Task: estimate the r2SCAN result for V3Ni13Zn2 (Cmmm) (remark: the magnetic order is undecided).
Answer: magnetic moment 0.00 μB per formula unit

Q: What does r2SCAN give for MgHf6N3S6 (P-31m)?
A: The net moment is 0.00 μB/formula unit.

Q: What does r2SCAN+rVV10 give for Bi3GaSe6 (R-3m)?
A: The magnetic moment is 0.00 μB/formula unit.

Task: estimate the r2SCAN result for Sc2Ta3N7 (C2/m).
Answer: net magnetic moment 0.00 μB/formula unit